Simulation summary

tetragonal ordered Hf₀.₅Zr₀.₅C (No. 123) by r²SCAN => constant-volume heat capacity (Cv, 50 K) 4.8 J/(mol K), constant-volume heat capacity (Cv, 100 K) 15.0 J/(mol K), constant-volume heat capacity (Cv, 200 K) 29.4 J/(mol K), constant-volume heat capacity (Cv, 298 K) 37.6 J/(mol K), constant-volume heat capacity (Cv, 600 K) 46.2 J/(mol K), constant-volume heat capacity (Cv, 1000 K) 48.4 J/(mol K)
cubic PtCa₆O₈ (No. 225) by r²SCAN => constant-volume heat capacity (Cv, 50 K) 30 J/(mol K), constant-volume heat capacity (Cv, 100 K) 112 J/(mol K), constant-volume heat capacity (Cv, 200 K) 244 J/(mol K), constant-volume heat capacity (Cv, 298 K) 304 J/(mol K), constant-volume heat capacity (Cv, 600 K) 354 J/(mol K), constant-volume heat capacity (Cv, 1000 K) 368 J/(mol K)
orthorhombic AlBa₃HO₄ (No. 62) by r²SCAN => constant-volume heat capacity (Cv, 50 K) 51.3 J/(mol K), constant-volume heat capacity (Cv, 100 K) 99.9 J/(mol K), constant-volume heat capacity (Cv, 200 K) 148.5 J/(mol K), constant-volume heat capacity (Cv, 298 K) 175.5 J/(mol K), constant-volume heat capacity (Cv, 600 K) 208.8 J/(mol K), constant-volume heat capacity (Cv, 1000 K) 217.8 J/(mol K)
orthorhombic Ni₅Fe (No. 65) by r²SCAN => constant-volume heat capacity (Cv, 50 K) 19.2 J/(mol K), constant-volume heat capacity (Cv, 100 K) 73.8 J/(mol K), constant-volume heat capacity (Cv, 200 K) 123.0 J/(mol K), constant-volume heat capacity (Cv, 298 K) 136.8 J/(mol K), constant-volume heat capacity (Cv, 600 K) 146.4 J/(mol K), constant-volume heat capacity (Cv, 1000 K) 148.2 J/(mol K)
Ta2O5 (Pmmn) by r²SCAN => constant-volume heat capacity (Cv, 50 K) 21.0 J/(mol K), constant-volume heat capacity (Cv, 100 K) 58.8 J/(mol K), constant-volume heat capacity (Cv, 200 K) 107.8 J/(mol K), constant-volume heat capacity (Cv, 298 K) 132.3 J/(mol K), constant-volume heat capacity (Cv, 600 K) 160.3 J/(mol K), constant-volume heat capacity (Cv, 1000 K) 168.7 J/(mol K); vs lab value: Ta2O5 (phase not stated): heat capacity 135.1 J/(mol K) (298 K)
AgCr2Se4 (Fd-3m) by r²SCAN => constant-volume heat capacity (Cv, 50 K) 54.6 J/(mol K), constant-volume heat capacity (Cv, 100 K) 114.8 J/(mol K), constant-volume heat capacity (Cv, 200 K) 154.7 J/(mol K), constant-volume heat capacity (Cv, 298 K) 165.2 J/(mol K), constant-volume heat capacity (Cv, 600 K) 172.2 J/(mol K), constant-volume heat capacity (Cv, 1000 K) 173.6 J/(mol K)
hexagonal V₂Ba₃O₃S₄ (No. 173) by r²SCAN => constant-volume heat capacity (Cv, 50 K) 79 J/(mol K), constant-volume heat capacity (Cv, 100 K) 160 J/(mol K), constant-volume heat capacity (Cv, 200 K) 232 J/(mol K), constant-volume heat capacity (Cv, 298 K) 259 J/(mol K), constant-volume heat capacity (Cv, 600 K) 286 J/(mol K), constant-volume heat capacity (Cv, 1000 K) 294 J/(mol K)
tetragonal CaSrSb (No. 139) by r2SCAN+rVV10 => constant-volume heat capacity (Cv, 50 K) 34.8 J/(mol K), constant-volume heat capacity (Cv, 100 K) 58.8 J/(mol K), constant-volume heat capacity (Cv, 200 K) 70.2 J/(mol K), constant-volume heat capacity (Cv, 298 K) 72.6 J/(mol K), constant-volume heat capacity (Cv, 600 K) 74.4 J/(mol K), constant-volume heat capacity (Cv, 1000 K) 74.7 J/(mol K)
trigonal Ca₂MgC₃O₉ (No. 159) by r²SCAN => constant-volume heat capacity (Cv, 50 K) 36 J/(mol K), constant-volume heat capacity (Cv, 100 K) 105 J/(mol K), constant-volume heat capacity (Cv, 200 K) 188 J/(mol K), constant-volume heat capacity (Cv, 298 K) 232 J/(mol K), constant-volume heat capacity (Cv, 600 K) 309 J/(mol K), constant-volume heat capacity (Cv, 1000 K) 345 J/(mol K)
orthorhombic platinum diphosphide (PtP2) (No. 58) by r²SCAN => constant-volume heat capacity (Cv, 50 K) 8.7 J/(mol K), constant-volume heat capacity (Cv, 100 K) 25.5 J/(mol K), constant-volume heat capacity (Cv, 200 K) 50.7 J/(mol K), constant-volume heat capacity (Cv, 298 K) 61.8 J/(mol K), constant-volume heat capacity (Cv, 600 K) 71.1 J/(mol K), constant-volume heat capacity (Cv, 1000 K) 73.5 J/(mol K)
monoclinic CrAgP₂Se₆ (No. 5) by r2SCAN+rVV10 => constant-volume heat capacity (Cv, 50 K) 86 J/(mol K), constant-volume heat capacity (Cv, 100 K) 154 J/(mol K), constant-volume heat capacity (Cv, 200 K) 208 J/(mol K), constant-volume heat capacity (Cv, 298 K) 228 J/(mol K), constant-volume heat capacity (Cv, 600 K) 243 J/(mol K), constant-volume heat capacity (Cv, 1000 K) 247 J/(mol K)
tetragonal ordered InAs₀.₅P₀.₅ (No. 115) by r2SCAN+rVV10 => constant-volume heat capacity (Cv, 50 K) 16.4 J/(mol K), constant-volume heat capacity (Cv, 100 K) 30.2 J/(mol K), constant-volume heat capacity (Cv, 200 K) 42.6 J/(mol K), constant-volume heat capacity (Cv, 298 K) 46.2 J/(mol K), constant-volume heat capacity (Cv, 600 K) 49.0 J/(mol K), constant-volume heat capacity (Cv, 1000 K) 49.6 J/(mol K)
trigonal zirconium phosphite (Zr(HPO3)2) (No. 147) by r2SCAN+rVV10 => constant-volume heat capacity (Cv, 50 K) 32 J/(mol K), constant-volume heat capacity (Cv, 100 K) 70 J/(mol K), constant-volume heat capacity (Cv, 200 K) 124 J/(mol K), constant-volume heat capacity (Cv, 298 K) 158 J/(mol K), constant-volume heat capacity (Cv, 600 K) 217 J/(mol K), constant-volume heat capacity (Cv, 1000 K) 246 J/(mol K)
monoclinic HgCu₂GeSe₂S₂ (No. 5) by r²SCAN => constant-volume heat capacity (Cv, 50 K) 72.0 J/(mol K), constant-volume heat capacity (Cv, 100 K) 128.0 J/(mol K), constant-volume heat capacity (Cv, 200 K) 173.6 J/(mol K), constant-volume heat capacity (Cv, 298 K) 186.4 J/(mol K), constant-volume heat capacity (Cv, 600 K) 196.0 J/(mol K), constant-volume heat capacity (Cv, 1000 K) 198.4 J/(mol K)
trigonal RhPtBaO₆ (No. 149) by r²SCAN => constant-volume heat capacity (Cv, 50 K) 36.9 J/(mol K), constant-volume heat capacity (Cv, 100 K) 75.6 J/(mol K), constant-volume heat capacity (Cv, 200 K) 136.8 J/(mol K), constant-volume heat capacity (Cv, 298 K) 172.8 J/(mol K), constant-volume heat capacity (Cv, 600 K) 208.8 J/(mol K), constant-volume heat capacity (Cv, 1000 K) 218.7 J/(mol K)
monoclinic IrGaS₃ (No. 11) by r2SCAN+rVV10 => constant-volume heat capacity (Cv, 50 K) 22.5 J/(mol K), constant-volume heat capacity (Cv, 100 K) 55.0 J/(mol K), constant-volume heat capacity (Cv, 200 K) 95.0 J/(mol K), constant-volume heat capacity (Cv, 298 K) 109.5 J/(mol K), constant-volume heat capacity (Cv, 600 K) 120.5 J/(mol K), constant-volume heat capacity (Cv, 1000 K) 123.0 J/(mol K)
Mg2C (Fm-3m) by r²SCAN => constant-volume heat capacity (Cv, 50 K) 4.8 J/(mol K), constant-volume heat capacity (Cv, 100 K) 18.9 J/(mol K), constant-volume heat capacity (Cv, 200 K) 45.9 J/(mol K), constant-volume heat capacity (Cv, 298 K) 58.8 J/(mol K), constant-volume heat capacity (Cv, 600 K) 70.2 J/(mol K), constant-volume heat capacity (Cv, 1000 K) 73.2 J/(mol K)
monoclinic Y₄C₇ (No. 14) by r²SCAN => constant-volume heat capacity (Cv, 50 K) 31 J/(mol K), constant-volume heat capacity (Cv, 100 K) 89 J/(mol K), constant-volume heat capacity (Cv, 200 K) 162 J/(mol K), constant-volume heat capacity (Cv, 298 K) 197 J/(mol K), constant-volume heat capacity (Cv, 600 K) 241 J/(mol K), constant-volume heat capacity (Cv, 1000 K) 260 J/(mol K)
rhombohedral rubidium beryllium fluoroborate (RbBe2(BO3)F2) (No. 155) by r²SCAN => constant-volume heat capacity (Cv, 50 K) 32.4 J/(mol K), constant-volume heat capacity (Cv, 100 K) 63.0 J/(mol K), constant-volume heat capacity (Cv, 200 K) 107.1 J/(mol K), constant-volume heat capacity (Cv, 298 K) 139.5 J/(mol K), constant-volume heat capacity (Cv, 600 K) 189.9 J/(mol K), constant-volume heat capacity (Cv, 1000 K) 209.7 J/(mol K)
scheelite-type zirconium germanate (ZrGeO4) by r²SCAN => constant-volume heat capacity (Cv, 50 K) 9.0 J/(mol K), constant-volume heat capacity (Cv, 100 K) 36.0 J/(mol K), constant-volume heat capacity (Cv, 200 K) 80.4 J/(mol K), constant-volume heat capacity (Cv, 298 K) 106.8 J/(mol K), constant-volume heat capacity (Cv, 600 K) 135.6 J/(mol K), constant-volume heat capacity (Cv, 1000 K) 144.0 J/(mol K)
Sc3As2S (Immm) by r²SCAN => constant-volume heat capacity (Cv, 50 K) 25.2 J/(mol K), constant-volume heat capacity (Cv, 100 K) 79.8 J/(mol K), constant-volume heat capacity (Cv, 200 K) 125.4 J/(mol K), constant-volume heat capacity (Cv, 298 K) 138.0 J/(mol K), constant-volume heat capacity (Cv, 600 K) 146.4 J/(mol K), constant-volume heat capacity (Cv, 1000 K) 148.8 J/(mol K)
trigonal BaHfP₂O₈ (No. 147) by r²SCAN => constant-volume heat capacity (Cv, 50 K) 49 J/(mol K), constant-volume heat capacity (Cv, 100 K) 101 J/(mol K), constant-volume heat capacity (Cv, 200 K) 163 J/(mol K), constant-volume heat capacity (Cv, 298 K) 203 J/(mol K), constant-volume heat capacity (Cv, 600 K) 260 J/(mol K), constant-volume heat capacity (Cv, 1000 K) 283 J/(mol K)
trigonal NiLiRb₂Cl₆ (No. 164) by r2SCAN+U+rVV10 => constant-volume heat capacity (Cv, 50 K) 96 J/(mol K), constant-volume heat capacity (Cv, 100 K) 171 J/(mol K), constant-volume heat capacity (Cv, 200 K) 222 J/(mol K), constant-volume heat capacity (Cv, 298 K) 236 J/(mol K), constant-volume heat capacity (Cv, 600 K) 246 J/(mol K), constant-volume heat capacity (Cv, 1000 K) 248 J/(mol K)
rhombohedral potassium hexanitroruthenate(II) (K4Ru(NO2)6) (No. 148) by r²SCAN => constant-volume heat capacity (Cv, 50 K) 120 J/(mol K), constant-volume heat capacity (Cv, 100 K) 237 J/(mol K), constant-volume heat capacity (Cv, 200 K) 340 J/(mol K), constant-volume heat capacity (Cv, 298 K) 396 J/(mol K), constant-volume heat capacity (Cv, 600 K) 490 J/(mol K), constant-volume heat capacity (Cv, 1000 K) 536 J/(mol K)
AcCl3 (P63/m) by r2SCAN+rVV10 => constant-volume heat capacity (Cv, 50 K) 32.4 J/(mol K), constant-volume heat capacity (Cv, 100 K) 68.0 J/(mol K), constant-volume heat capacity (Cv, 200 K) 90.0 J/(mol K), constant-volume heat capacity (Cv, 298 K) 95.2 J/(mol K), constant-volume heat capacity (Cv, 600 K) 98.4 J/(mol K), constant-volume heat capacity (Cv, 1000 K) 99.2 J/(mol K)
orthorhombic Cr₂MgAg₂O₈ (No. 38) by r²SCAN => constant-volume heat capacity (Cv, 50 K) 74 J/(mol K), constant-volume heat capacity (Cv, 100 K) 134 J/(mol K), constant-volume heat capacity (Cv, 200 K) 205 J/(mol K), constant-volume heat capacity (Cv, 298 K) 244 J/(mol K), constant-volume heat capacity (Cv, 600 K) 295 J/(mol K), constant-volume heat capacity (Cv, 1000 K) 313 J/(mol K)
NaBa3TaO6 (R-3c) by r²SCAN => constant-volume heat capacity (Cv, 50 K) 59 J/(mol K), constant-volume heat capacity (Cv, 100 K) 129 J/(mol K), constant-volume heat capacity (Cv, 200 K) 202 J/(mol K), constant-volume heat capacity (Cv, 298 K) 234 J/(mol K), constant-volume heat capacity (Cv, 600 K) 263 J/(mol K), constant-volume heat capacity (Cv, 1000 K) 270 J/(mol K)
monoclinic Sn₅S₆ (No. 12) by r2SCAN+rVV10 => constant-volume heat capacity (Cv, 50 K) 113 J/(mol K), constant-volume heat capacity (Cv, 100 K) 205 J/(mol K), constant-volume heat capacity (Cv, 200 K) 253 J/(mol K), constant-volume heat capacity (Cv, 298 K) 264 J/(mol K), constant-volume heat capacity (Cv, 600 K) 272 J/(mol K), constant-volume heat capacity (Cv, 1000 K) 274 J/(mol K)
orthorhombic SnHgCu₂Te₂S₂ (No. 42) by r2SCAN+rVV10 => constant-volume heat capacity (Cv, 50 K) 83.2 J/(mol K), constant-volume heat capacity (Cv, 100 K) 140.0 J/(mol K), constant-volume heat capacity (Cv, 200 K) 179.2 J/(mol K), constant-volume heat capacity (Cv, 298 K) 189.6 J/(mol K), constant-volume heat capacity (Cv, 600 K) 196.8 J/(mol K), constant-volume heat capacity (Cv, 1000 K) 198.4 J/(mol K)
tetragonal BaLi₂SiSe₄ (No. 121) by r2SCAN+rVV10 => constant-volume heat capacity (Cv, 50 K) 63.2 J/(mol K), constant-volume heat capacity (Cv, 100 K) 117.6 J/(mol K), constant-volume heat capacity (Cv, 200 K) 164.8 J/(mol K), constant-volume heat capacity (Cv, 298 K) 181.6 J/(mol K), constant-volume heat capacity (Cv, 600 K) 194.4 J/(mol K), constant-volume heat capacity (Cv, 1000 K) 197.6 J/(mol K)
tetragonal Bi₅Co₅Nb₄ (No. 82) by r²SCAN => constant-volume heat capacity (Cv, 50 K) 95 J/(mol K), constant-volume heat capacity (Cv, 100 K) 214 J/(mol K), constant-volume heat capacity (Cv, 200 K) 304 J/(mol K), constant-volume heat capacity (Cv, 298 K) 328 J/(mol K), constant-volume heat capacity (Cv, 600 K) 343 J/(mol K), constant-volume heat capacity (Cv, 1000 K) 347 J/(mol K)
monoclinic Pd₂GeO₆ (No. 12) by r2SCAN+rVV10 => constant-volume heat capacity (Cv, 50 K) 15.3 J/(mol K), constant-volume heat capacity (Cv, 100 K) 44.1 J/(mol K), constant-volume heat capacity (Cv, 200 K) 110.7 J/(mol K), constant-volume heat capacity (Cv, 298 K) 155.7 J/(mol K), constant-volume heat capacity (Cv, 600 K) 203.4 J/(mol K), constant-volume heat capacity (Cv, 1000 K) 216.0 J/(mol K)